| crystal | space group | theory | result |
|---|---|---|---|
| rhombohedral lithium gold chloride LiAuCl2 | No. 166 | mBEEF | cell volume V (hexagonal axes, 12 atoms) 269.6 Å³ |
| rhombohedral MgOTe | No. 146 | PBE+D3(BJ) | cell volume V (hexagonal axes) 605.4 Å³; number of formula units Z 12; volume per atom 16.82 Å³ |